Calculated properties

Crystal; Symmetry; Case; Functional; Remark; Result
PdAl; P213; -; MEAM (force field); -; lowest zone-center optical phonon frequency (negative if imaginary) 92.67 1/cm
YLuV2Se8; I-4; (001) biaxial strain, ε∥ = +1.5%, ε⊥ = 0; PET-MAD-S 1.6 (machine-learned potential); -; lowest zone-center optical phonon frequency (negative if imaginary) 52.99 1/cm
SrLa2PbO6; R-3; -; GGA-PBEsol; -; "lowest zone-center optical phonon frequency (negative if imaginary) 116.8 1/cm; orientationally averaged electronic relative permittivity εr,∞ 4.668; static refractive index n(0) averaged over directions 2.160; birefringence Δn (ne − no) -0.040"
NaDyS2; R-3m; -; MACE-MPA-0 (machine-learned potential); -; lowest zone-center optical phonon frequency (negative if imaginary) 115.8 1/cm
h-boron nitride; P63/mmc; -; GFN1-xTB (tight binding); -; lowest zone-center optical phonon frequency (negative if imaginary) 11.11 1/cm
chalcopyrite Ga0.5Al0.5N; -; -; GGA-PBEsol; -; "lowest zone-center optical phonon frequency (negative if imaginary) 213.3 1/cm; mean κ_lat (T = 300 K) 90.30 W/mK; lattice thermal conductivity κ⊥ (normal to c) at 300 K 88.26 W/mK; directionally averaged lattice thermal conductivity at 300 K without isotope scattering 94.72 W/mK"
Ta8Zn; I4/mmm; -; PET-OMat-S (machine-learned potential); -; lowest zone-center optical phonon frequency (negative if imaginary) 67.16 1/cm
ordered Cd0.2Zn0.8Se0.8Te0.2; R3m; -; SevenNet-l3i5 (machine-learned potential); -; lowest zone-center optical phonon frequency (negative if imaginary) 24.67 1/cm
BaSrCrTaO6; F-43m; 2 GPa; HSE; not the ground state; lowest zone-center optical phonon frequency (negative if imaginary) 84.84 1/cm
PtPdAgIn; Pmmm; -; vdW-DF2; -; lowest zone-center optical phonon frequency (negative if imaginary) 66.42 1/cm
VWAl; Cmcm; -; PET-OMat-S (machine-learned potential); -; lowest zone-center optical phonon frequency (negative if imaginary) 78.92 1/cm
ordered CdS0.2Se0.4Te0.4; R3m; -; PET-MAD-S 1.6 (machine-learned potential); -; lowest zone-center optical phonon frequency (negative if imaginary) 34.45 1/cm
RbBrF2; R-3m; (0001)-plane biaxial strain: -0.75%; r2SCAN+D3(BJ); -; "lowest zone-center optical phonon frequency (negative if imaginary) 69.62 1/cm; orientationally averaged electronic relative permittivity εr,∞ 2.138; static refractive index n(0) averaged over directions 1.462; birefringence Δn (ne − no) 0.205"
B20 RuGe; P213; -1% [001] uniaxial strain; r²SCAN; -; lowest zone-center optical phonon frequency (negative if imaginary) 119.2 1/cm
Y2Sb; P4/nmm; -; vdW-DF-cx; -; lowest zone-center optical phonon frequency (negative if imaginary) 75.87 1/cm
RhCu2Mg3; P4/mmm; -; GGA-PBEsol; -; lowest zone-center optical phonon frequency (negative if imaginary) 105.1 1/cm
RuCuAl2; P63mc; -; MACE-MPA-0 (machine-learned potential); -; lowest zone-center optical phonon frequency (negative if imaginary) 71.71 1/cm
Na2CdZrO4; I-4; -; r²SCAN; -; lowest zone-center optical phonon frequency (negative if imaginary) 122.4 1/cm
Nb4VCrC2N4; Cm; -; r²SCAN; -; lowest zone-center optical phonon frequency (negative if imaginary) 175.1 1/cm
ordered Mg0.25Cd0.5Zn0.25S; P-42m; -; r²SCAN; -; "lowest zone-center optical phonon frequency (negative if imaginary) 56.33 1/cm; mean κ_lat (T = 300 K) 10.50 W/mK; lattice thermal conductivity κ⊥ (normal to c) at 300 K 11.12 W/mK; κL along the c axis at 300 K 9.250 W/mK; directionally averaged lattice thermal conductivity at 300 K without isotope scattering 10.94 W/mK"
In3Ge; I4/mmm; -; HSE; doubtful: it relaxed to a cell whose proportions differ from the given one's by over 8%; lowest zone-center optical phonon frequency (negative if imaginary) 32.70 1/cm
ordered AlP0.6Sb0.4; R3m; (10-10)-plane biaxial strain: -4.5%; PET-OMat-S (machine-learned potential); -; lowest zone-center optical phonon frequency (negative if imaginary) 27.94 1/cm
copper(I) dicyanamide; Cmcm; (001)-plane biaxial strain: -1%; r2SCAN+D3(BJ); doubtful: two programs disagree under rVV10; lowest zone-center optical phonon frequency (negative if imaginary) 10.90 1/cm
Mg2SeTe; R3m; -3.6% biaxial strain in the (0001) plane; GGA-PBEsol; -; lowest zone-center optical phonon frequency (negative if imaginary) 37.27 1/cm
Cd4HgTe5; R3m; +1.5% shear strain between [11-20] and [0001]; Stillinger-Weber (force field); -; lowest zone-center optical phonon frequency (negative if imaginary) 26.74 1/cm
Mo2Ag2Cu; I4mm; +2.4% [001] uniaxial strain, lateral dimensions fixed; GGA-PBEsol; -; lowest zone-center optical phonon frequency (negative if imaginary) 73.85 1/cm
YNiIn; C2/m; -; PET-OMat-S (machine-learned potential); -; lowest zone-center optical phonon frequency (negative if imaginary) 72.77 1/cm
Pt2ZnGa2; P-3m1; -; WC; -; lowest zone-center optical phonon frequency (negative if imaginary) 84.77 1/cm
Mn3Ge; I4/mmm; (100)-plane biaxial strain: -0.5%; GGA-PBEsol; not the ground state; lowest zone-center optical phonon frequency (negative if imaginary) 219.2 1/cm
Si13C; I-4m2; -; r²SCAN; -; lowest zone-center optical phonon frequency (negative if imaginary) 91.24 1/cm
fluorite-type nickel disilicide; -; (001) biaxial strain, ε∥ = +2%, ε⊥ = 0; GFN1-xTB (tight binding); -; lowest zone-center optical phonon frequency (negative if imaginary) 138.7 1/cm
SeO2; P42/mbc; -; rVV10; -; lowest zone-center optical phonon frequency (negative if imaginary) 23.33 1/cm